We ran r2SCAN with HSE06 band edges on the F_S defect in FeSSb [P21/c, No. 14] (remark: further charges may be stable) and found that its number of unpaired electrons in the +1 charge state is 0.00, its number of unpaired electrons in the 0 charge state is 1 and its number of unpaired electrons in the -1 charge state is 2.
When BiO2PuY [I4mm, No. 107] is calculated with DFT-r2SCAN, the magnetic moment per atom is 1.0 μB/atom.
We ran DFT-r2SCAN on CaNi3P2 [C2/m, No. 12] and found that its ε″ (interband, 0.5 eV) is 83, its ε″ (interband, 0.75 eV) is 50, its ε″ (interband, 1 eV) is 33, its ε″ (interband, 1.25 eV) is 20, its ε″ (interband, 1.5 eV) is 14 and its ε″ (interband, 2 eV) is 12.
We ran r2SCAN+U on F6MgMnTl2 [Fm-3m, No. 225] and found that its mean local plus induced spin moment per Mn atom is 5 μB.
We ran CAM-B3LYP on NiO4U [Imma, No. 74] and found that its computed largest energy gap near the Fermi level is 6.022 eV, its computed energy separation between the highest filled and lowest empty states is 6.022 eV and its max. atomic spin moment ms is 1.711 μB.
When Pa3SiN6 [Cmc21] is calculated with DFT-r2SCAN, the formation energy is -1.7 eV/atom.
When the Br_Se defect in orthorhombic silicon diselenide [Ibam, No. 72] (in the growth regime where the defect forms most readily) is calculated with r2SCAN+rVV10 with HSE06 band edges, the formation energy (EF = Eg/2) is 1.40 eV.
When Ga5MgPd [P4/mmm, No. 123] is calculated with DFT-r2SCAN, the orbital-resolved DOS at EF for Pd 4d (eV⁻¹ per Pd atom) is 0.19, the orbital-resolved DOS at EF for Ga 4s (eV⁻¹ per Ga atom) is 0.12 and the orbital-resolved DOS at EF for Ga 4p (eV⁻¹ per Ga atom) is 0.24.
When AgCeGe [P63mc, No. 186] (calculated at 600 K) is calculated with DFT-r2SCAN, the a-axis κph within one 100 nm crystallite is 1.1 W/(m·K), the grain-interior phonon thermal conductivity parallel to b at 100 nm grain size is 1.1 W/(m·K) and the single-grain lattice thermal conductivity κl (c axis, 100 nm grain) is 1.0 W/(m·K).
When KTlB2Br8 [R-3] is calculated with r2SCAN + spin-orbit coupling, the spin-orbit-induced spin splitting in the valence band is 0.00 meV, the valence-band spin-splitting coefficient α is 0.00 eV Å, the spin splitting of the conduction band is 0.00 meV and the conduction-band spin-splitting constant α is 0.00 eV Å.
We ran DFT-HSE06 on LiNa3Np2O6 [P-1, No. 2] and found that its computed Eg (direct) is 3.29 eV.
We ran DFT-r2SCAN on B3Ca4DyO10 [Cm, No. 8] and found that its maximum polar-mode LO frequency ωLO is 1365 cm-1.
When As3GaO6 [Cmc21, No. 36] is calculated with r2SCANh (remark: without LO-TO splitting), the highest-frequency Γ mode without LO–TO splitting is 849 cm-1.
We ran DFT-r2SCAN on rubidium cobalt fluoride [P4/mmm, No. 123] (remark: doubtful: the run may have ended in a false, metastable or unconverged electronic or spin state) and found that its density of states within about 0.4 eV of the Fermi energy is 0.707 states/eV per atom.
We ran AM05 on CdMgSSe [P3m1, No. 156] (+3% biaxial strain in (0001), no Poisson relaxation) and found that its elastic strain energy is 16.02 meV atom⁻¹ and its avg. in-plane stress (+ = tension) is 3.154 GPa.
When inverse spinel MgGa2O4 [Imma] (at 600 K) is calculated with DFT-r2SCAN, the phonon frequency below which 50% of the heat is carried is 82 cm-1 and the phonon frequency below which 90% of the heat is carried is 228 cm-1.
We ran r2SCAN+rVV10 on C8H12MnN10O2 [Cc, No. 9] and found that its formation energy is -0.2 eV/atom.
When Na4Sc3PaTe8 [R-3m] is calculated with r2SCAN+rVV10, the mean atomic volume is 29 Å³ per atom.
We ran DFT-r2SCAN on AgCrS2 [R-3m] and found that its effective mass of electrons in the (001) plane is 0.64 m_e and its electron effective mass along [001] is 0.65 m_e.
We ran r2SCAN with HSE06 band edges on the N_O defect in RTP (rubidium titanyl phosphate) (Wyckoff 4a (0.11, 0.81, 0.53), at the chemical potential limit that most favors the defect) and found that its formation energy at the VBM for charge state +3 is -2.44 eV, its formation energy at the VBM for charge state +2 is -1.85 eV, its formation energy at the VBM for charge state 0 is 2.29 eV and its formation energy at the VBM for charge state -1 is 4.64 eV.
We ran DFT-PBEsol on NSc2Ti6 [Fm-3m, No. 225] ([001] axis strained uniaxially by +1.5%) and found that its density of states within about 0.2 eV of the Fermi energy is 1.293 states/eV per atom, its elastic strain energy is 0.816 meV atom⁻¹ and its uniaxial stress (tension positive) is 0.983 GPa.
When a neutral S vacancy in Y2Bi4S9 [C2/m] (S-rich) is calculated with HSE06+D3, the E_f is 2.5 eV.
When Ba2InF8 [P-1] is calculated with DFT-r2SCAN, the size of the In NMR quadrupolar coupling CQ is 123 MHz and the highest pure quadrupole resonance frequency of indium is 20.2 MHz.
We ran DFT-r2SCAN on CrMnZn2 [Pm] and found that its density of states at the Fermi level is 0.40 per eV per atom.
We ran r2SCAN+rVV10 on defect chalcopyrite cadmium gallium telluride (calculated at 600 K) and found that its median free path ℓ of the phonons that carry heat is 38 nm, its median vg (heat carriers) is 1.6 km s⁻¹ and its median τ of heat-carrying phonons is 22 ps.
When the C_P defect in AlGePSr2 [P21/m, No. 11] (in the growth regime where the defect forms most readily) is calculated with r2SCAN+rVV10 with HSE06 band edges, the formation energy (EF = Eg/2) is 1.66 eV.
When Nb2SnTi [Ama2, No. 40] is calculated with DFT-r2SCAN, the average Bader charge of Ti is 1.01 e, the average Bader charge of Nb is 0.10 e and the average Bader charge of Sn is -1.22 e.
We ran r2SCAN+rVV10 on Cs5SiAs3 [Pnma] and found that its valence-band separation Ev1 − Ev2 is 0.00 eV.
When Ba2FeHO14P4 [P1, No. 1] is calculated with r2SCAN+U, the ΔE_hull is 0.0 meV atom⁻¹ and the density is 3.99 g/cm³.
When BiF6LiMg [P-31c, No. 163] is calculated with DFT-r2SCAN, the formation energy is -3.1 eV/atom.
We ran DFT-r2SCAN on EuRbS2(01-18) [R-3m, No. 166] and found that its vacuum work function is 3.8 eV.
When N6TaTi5 [P-3m1, No. 164] is calculated with DFT-HSE06, the mean atomic volume is 10 Å³ per atom.